| Crystal | Symmetry | Case | Theory | Remark | Result |
|---|---|---|---|---|---|
| LaPS4 | #142 | point defect F_S, on the 32g position, fractional coordinates 0.1, 0.11, 0.0 | r²SCAN+rVV10 with HSE06 band edges | further charges may be stable | ZPL of the conduction-band-to-defect transition (initial charge state 0) 1.80 eV; lattice reorganization energy λ (e⁻ capture, initial q = 0) 0.89 eV; mean energy of the phonons coupled to electron capture by a center of charge 0 38 meV; Huang–Rhys factor (lower bound) for electron capture in the 0 charge state 23.3; classical electron capture barrier ΔEb (initial charge 0) 0.23 eV; free-to-bound emission peak (radiative electron capture, initial q = 0) 0.91 eV |
| Mg5Se4S | Immm | interstitial S | r²SCAN with HSE06 band edges | - | ZPL of the conduction-band-to-defect transition (initial charge state +1) 2.50 eV; lattice reorganization energy λ (e⁻ capture, initial q = +1) 0.43 eV; mean energy of the phonons coupled to electron capture by a center of charge +1 34 meV; Huang–Rhys factor (lower bound) for electron capture in the +1 charge state 12.7; classical electron capture barrier ΔEb (initial charge +1) 2.45 eV; free-to-bound emission peak (radiative electron capture, initial q = +1) 2.06 eV |
| TiSi2O6 | C2/c | Mn on Ti's site | r²SCAN with HSE06 band edges | further charges may be stable | ZPL for capture of a valence-band hole (initial charge state -1) 3.29 eV; E_rel (h⁺ capture at q = -1) 1.12 eV; mean phonon energy Eph for capture of a hole by the -1 charge state 76 meV; S (Huang–Rhys, lower bound) for h⁺ capture at q = -1 14.8; PL peak position for radiative hole capture by the -1 charge state 2.17 eV |
| InAl3As4 | #215 | point defect As_i | r²SCAN with HSE06 band edges | further charges may be stable | ZPL for capture of a valence-band hole (initial charge state -1) 1.21 eV; E_rel (h⁺ capture at q = -1) 0.20 eV; mean phonon energy Eph for capture of a hole by the -1 charge state 31 meV; S (Huang–Rhys, lower bound) for h⁺ capture at q = -1 6.5; classical activation energy for non-radiative capture of a hole by the defect with charge -1 1.25 eV; PL peak position for radiative hole capture by the -1 charge state 1.01 eV |
| hexagonal lithium peroxide | #194 | point defect C_O | r²SCAN with HSE06 band edges | further charges may be stable | ZPL of the conduction-band-to-defect transition (initial charge state +1) 3.31 eV; lattice reorganization energy λ (e⁻ capture, initial q = +1) 1.72 eV; mean energy of the phonons coupled to electron capture by a center of charge +1 108 meV; Huang–Rhys factor (lower bound) for electron capture in the +1 charge state 15.9; classical electron capture barrier ΔEb (initial charge +1) 0.37 eV; free-to-bound emission peak (radiative electron capture, initial q = +1) 1.59 eV |
| BaGeSiS4 | P21/m | As on Ge's site | r²SCAN+rVV10 with HSE06 band edges | further charges may be stable | ZPL for capture of a valence-band hole (initial charge state -1) 1.93 eV; E_rel (h⁺ capture at q = -1) 0.64 eV; mean phonon energy Eph for capture of a hole by the -1 charge state 23 meV; classical activation energy for non-radiative capture of a hole by the defect with charge -1 0.64 eV; PL peak position for radiative hole capture by the -1 charge state 1.29 eV; emission FWHM at 300 K for hole capture in charge state -1 0.44 eV |
| La2MoO6 | I41/acd | interstitial Mo | r²SCAN with HSE06 band edges | - | ZPL of the conduction-band-to-defect transition (initial charge state +6) 2.16 eV; lattice reorganization energy λ (e⁻ capture, initial q = +6) 0.67 eV; mean energy of the phonons coupled to electron capture by a center of charge +6 59 meV; Huang–Rhys factor (lower bound) for electron capture in the +6 charge state 11.2; classical electron capture barrier ΔEb (initial charge +6) 0.83 eV; free-to-bound emission peak (radiative electron capture, initial q = +6) 1.49 eV |
| Rb4ThMo4O16 | C2/c | F on O's site, site 8f at 0.18 0.29 0.08 | r²SCAN with HSE06 band edges | - | ZPL for capture of a valence-band hole (initial charge state 0) 4.14 eV; E_rel (h⁺ capture at q = 0) 1.62 eV; mean phonon energy Eph for capture of a hole by the 0 charge state 67 meV; classical activation energy for non-radiative capture of a hole by the defect with charge 0 0.98 eV; PL peak position for radiative hole capture by the 0 charge state 2.52 eV; emission FWHM at 300 K for hole capture in charge state 0 0.84 eV |